{"formula": "Co8N", "sg": "Fm-3m", "case": "double counting: fixed, bands: pbesol, kelvin: 600", "xc": "PBEsol+DMFT at 600 K with a fixed double counting, paramagnetic", "DMFT bandgap Eg in the PM phase [eV]": 0.0, "correlation-induced mass enhancement calculated with DMFT": 2.20, "DMFT Sommerfeld coefficient per mole of formula units [mJ/(mol K²)]": 138.6, "maximum single-axis long-lived local moment of the paramagnetic phase from DMFT [μ_B]": 1.20, "largest instantaneous local magnetic moment along one axis from DMFT [μ_B]": 1.75}
{"formula": "Ni-Pd-Pt compound Ni2Pd4Pt3", "sg": "I4/mmm", "case": "double counting: fixed, kelvin: 600", "xc": "r2SCAN+DMFT at 600 K with a fixed double counting, paramagnetic", "DMFT bandgap Eg in the PM phase [eV]": 0.0, "correlation-induced mass enhancement calculated with DMFT": 1.29}
{"formula": "lanthanum manganese copper arsenide (La2Mn3Cu9As7)", "sg": "P-6", "xc": "PBEsol+DMFT at 600 K with a fixed double counting, paramagnetic", "DMFT bandgap Eg in the PM phase [eV]": 0.0, "largest instantaneous local magnetic moment along one axis from DMFT [μ_B]": 3.92, "maximum single-axis long-lived local moment of the paramagnetic phase from DMFT [μ_B]": 3.82}
{"formula": "Fe-Rh-Pd compound Fe4Rh3Pd", "sg": "Im-3m", "case": "double counting: fixed, bands: r2scan, kelvin: 600", "xc": "r2SCAN+DMFT at 600 K with a fixed double counting, paramagnetic", "DMFT bandgap Eg in the PM phase [eV]": 0.0, "maximum single-axis long-lived local moment of the paramagnetic phase from DMFT [μ_B]": 2.82, "largest instantaneous local magnetic moment along one axis from DMFT [μ_B]": 2.98}
{"formula": "hafnium iron silicide (HfFeSi)", "sg": "P-62m", "case": "double counting: fixed, kelvin: 600", "xc": "r2SCAN+DMFT at 600 K with a fixed double counting, paramagnetic", "DMFT bandgap Eg in the PM phase [eV]": 0.0}
{"formula": "Ta-Nb-Mn compound Ta4Nb2Mn7", "sg": "R-3m", "case": "u: 6.9, j: 0.87, double counting: fixed, bands: r2scan, kelvin: 600", "xc": "r2SCAN+DMFT at 600 K with U = 6.9 eV, J = 0.87 eV and a fixed double counting, paramagnetic", "DMFT bandgap Eg in the PM phase [eV]": 0.0, "maximum single-axis long-lived local moment of the paramagnetic phase from DMFT [μ_B]": 1.32}
{"formula": "La-Mg-Co compound LaMgCo2", "sg": "Pmma", "case": "double counting: fixed, bands: pbesol, kelvin: 600", "xc": "PBEsol+DMFT at 600 K with a fixed double counting, paramagnetic", "DMFT bandgap Eg in the PM phase [eV]": 0.0, "correlation-induced mass enhancement calculated with DMFT": 1.93, "DMFT Sommerfeld coefficient per mole of formula units [mJ/(mol K²)]": 46.8, "maximum single-axis long-lived local moment of the paramagnetic phase from DMFT [μ_B]": 0.68, "largest instantaneous local magnetic moment along one axis from DMFT [μ_B]": 1.54}
{"formula": "vanadium aluminum carbide (VAl3C3)", "sg": "P6_3/mmc", "case": "double counting: fixed, bands: r2scan, kelvin: 600", "xc": "r2SCAN+DMFT at 600 K with a fixed double counting, paramagnetic", "DMFT bandgap Eg in the PM phase [eV]": 0.0, "maximum single-axis long-lived local moment of the paramagnetic phase from DMFT [μ_B]": 0.61, "largest instantaneous local magnetic moment along one axis from DMFT [μ_B]": 1.95}
{"formula": "titanium bismuth phosphide (Ti6Bi2P)", "sg": "P-62m", "xc": "r2SCAN+DMFT at 600 K with a fixed double counting, paramagnetic", "DMFT bandgap Eg in the PM phase [eV]": 0.0, "correlation-induced mass enhancement calculated with DMFT": 1.20, "DMFT Sommerfeld coefficient per mole of formula units [mJ/(mol K²)]": 21.7, "largest instantaneous local magnetic moment along one axis from DMFT [μ_B]": 1.63, "maximum single-axis long-lived local moment of the paramagnetic phase from DMFT [μ_B]": 0.20}
{"formula": "tantalum iron germanide (TaFeGe)", "sg": "Pnma", "xc": "r2SCAN+DMFT at 600 K with a fixed double counting, paramagnetic", "DMFT bandgap Eg in the PM phase [eV]": 0.0, "DMFT instantaneous local magnetic moment [μ_B]": 2.005, "local magnetic moment at long times in dynamical mean-field theory [μ_B]": 1.16}
{"formula": "magnesium hafnium vanadium nitride (Mg4Hf3VN8)", "sg": "R-3m", "case": "double counting: fixed, bands: r2scan, kelvin: 600", "xc": "r2SCAN+DMFT at 600 K with a fixed double counting, paramagnetic", "DMFT bandgap Eg in the PM phase [eV]": 0.0, "maximum single-axis long-lived local moment of the paramagnetic phase from DMFT [μ_B]": 0.86, "largest instantaneous local magnetic moment along one axis from DMFT [μ_B]": 1.73}
{"formula": "cobalt nickel aluminum silicide (Co3NiAlSi3)", "sg": "Pm", "xc": "r2SCAN+DMFT at 600 K with a fixed double counting, paramagnetic", "DMFT bandgap Eg in the PM phase [eV]": 0.0, "correlation-induced mass enhancement calculated with DMFT": 1.49, "DMFT Sommerfeld coefficient per mole of formula units [mJ/(mol K²)]": 19.5, "largest instantaneous local magnetic moment along one axis from DMFT [μ_B]": 1.32, "maximum single-axis long-lived local moment of the paramagnetic phase from DMFT [μ_B]": 0.24}
{"formula": "Hf-Nb-Fe-Al compound HfNbFe3Al", "sg": "R3m", "case": "double counting: fixed, bands: r2scan, kelvin: 600", "xc": "r2SCAN+DMFT at 600 K with a fixed double counting, paramagnetic", "DMFT bandgap Eg in the PM phase [eV]": 0.0}
{"formula": "iron rhodium silicide (Fe2Rh3Si)", "sg": "C2/m", "xc": "r2SCAN+DMFT at 600 K with a fixed double counting, paramagnetic", "DMFT bandgap Eg in the PM phase [eV]": 0.0, "largest instantaneous local magnetic moment along one axis from DMFT [μ_B]": 2.88, "maximum single-axis long-lived local moment of the paramagnetic phase from DMFT [μ_B]": 2.68}
{"formula": "Sc-Ti-Co-Pd compound ScTiCoPd5", "sg": "P4/mmm", "case": "double counting: fixed, bands: r2scan, kelvin: 600", "xc": "r2SCAN+DMFT at 600 K with a fixed double counting, paramagnetic", "DMFT bandgap Eg in the PM phase [eV]": 0.0}
{"formula": "CaFe4Al8", "sg": "I4/mmm", "case": "double counting: fixed, kelvin: 600", "xc": "r2SCAN+DMFT at 600 K with a fixed double counting, paramagnetic", "DMFT bandgap Eg in the PM phase [eV]": 0.0}
{"formula": "V-Co-Pt compound VCo2Pt", "sg": "R-3m", "case": "double counting: fixed, kelvin: 600", "xc": "PBEsol+DMFT at 600 K with a fixed double counting, paramagnetic", "DMFT bandgap Eg in the PM phase [eV]": 0.0, "correlation-induced mass enhancement calculated with DMFT": 1.64, "DMFT Sommerfeld coefficient per mole of formula units [mJ/(mol K²)]": 16.6, "maximum single-axis long-lived local moment of the paramagnetic phase from DMFT [μ_B]": 0.40, "largest instantaneous local magnetic moment along one axis from DMFT [μ_B]": 1.93}